r²SCAN, harmonic, at constant volume run on lithium tetrafluoroaurate (LiAuF4) in C2/c, monoclinic, element: Au finished: r2SCAN harmonic phonon heat capacity at 298 K = 124.2 J/(mol K)
r²SCAN+rVV10, harmonic, at constant volume run on I6PSb in R3, rhombohedral finished: r2SCAN harmonic phonon heat capacity at 298 K = 194.4 J/(mol K)
r²SCAN, harmonic, at constant volume run on Be5N4Zn in P3m1, trigonal finished: r2SCAN harmonic phonon heat capacity at 298 K = 143 J/(mol K)
r²SCAN+rVV10, harmonic, at constant volume run on Bi2LaO3 in P-3m1, trigonal finished: r2SCAN harmonic phonon heat capacity at 298 K = 132.0 J/(mol K)
r²SCAN, harmonic, at constant volume run on C2LuO6Tl in C2/c, monoclinic finished: r2SCAN harmonic phonon heat capacity at 298 K = 163 J/(mol K)
r²SCAN+rVV10, harmonic, at constant volume run on Fr2PdBr4 in P4/mmm finished: r2SCAN harmonic phonon heat capacity at 298 K = 170.8 J/(mol K)
r²SCAN, harmonic, at constant volume run on Li2NbO2Pt in P-6m2, hexagonal finished: r2SCAN harmonic phonon heat capacity at 298 K = 117.6 J/(mol K)
r²SCAN, harmonic, at constant volume run on B2Co2Th in I4/mmm, tetragonal finished: r2SCAN harmonic phonon heat capacity at 298 K = 98.5 J/(mol K)
r²SCAN+rVV10, harmonic, at constant volume run on Au2HgSe2 in C2/m, monoclinic finished: r2SCAN harmonic phonon heat capacity at 298 K = 120.0 J/(mol K)
r²SCAN+rVV10, harmonic, at constant volume run on KP2PdRb in Cmcm, orthorhombic, element: Rb finished: r2SCAN harmonic phonon heat capacity at 298 K = 116.5 J/(mol K)
r²SCAN, harmonic, at constant volume run on marcasite-type osmium diphosphide (OsP2) finished: r2SCAN harmonic phonon heat capacity at 298 K = 61.5 J/(mol K) [measured: heat capacity 71.14 J/(mol K) (orthorhombic, 298 K)]
r²SCAN, harmonic, at constant volume run on BeHf8Pd7Sn8 in F-43m, cubic, element: Sn finished: r2SCAN harmonic phonon heat capacity at 298 K = 571 J/(mol K)
r²SCAN, harmonic, at constant volume run on AcBaGaO4 in I4mm, tetragonal finished: r2SCAN harmonic phonon heat capacity at 298 K = 148.4 J/(mol K)
r²SCAN, harmonic, at constant volume run on AsBe2Na2P in P-6m2, hexagonal finished: r2SCAN harmonic phonon heat capacity at 298 K = 124.2 J/(mol K)
r²SCAN+rVV10, harmonic, at constant volume run on CuNaTe in P-6m2, hexagonal, element: Na finished: r2SCAN harmonic phonon heat capacity at 298 K = 72.6 J/(mol K)
r²SCAN, harmonic, at constant volume run on SbTeThY in P4/mmm, tetragonal finished: r2SCAN harmonic phonon heat capacity at 298 K = 97.2 J/(mol K)
r²SCAN, harmonic, at constant volume run on B6Ba2O11 in Fdd2, orthorhombic finished: r2SCAN harmonic phonon heat capacity at 298 K = 258 J/(mol K)
r²SCAN, harmonic, at constant volume run on Al3Ni2Sc in P6/mmm, hexagonal, element: Sc finished: r2SCAN harmonic phonon heat capacity at 298 K = 132.6 J/(mol K)
r²SCAN, harmonic, at constant volume run on F7Li9P2Zn2 in Pm, monoclinic finished: r2SCAN harmonic phonon heat capacity at 298 K = 412 J/(mol K)
r²SCAN, harmonic, at constant volume run on rock salt lanthanum monotelluride (LaTe) in Fm-3m, cubic finished: r2SCAN harmonic phonon heat capacity at 298 K = 48.8 J/(mol K)
r²SCAN+rVV10, harmonic, at constant volume run on skutterudite Co2Ge3Se3, element: Ge finished: r2SCAN harmonic phonon heat capacity at 298 K = 183.2 J/(mol K)
r²SCAN+rVV10, harmonic, at constant volume run on FrIF in I4/mmm finished: r2SCAN harmonic phonon heat capacity at 298 K = 72.9 J/(mol K)
r²SCAN+rVV10, harmonic, at constant volume run on ILa2Ni2 in P2_1/m, monoclinic finished: r2SCAN harmonic phonon heat capacity at 298 K = 121.5 J/(mol K)
r²SCAN+rVV10, harmonic, at constant volume run on B2Be11C4Si in P-4m2, tetragonal finished: r2SCAN harmonic phonon heat capacity at 298 K = 243 J/(mol K)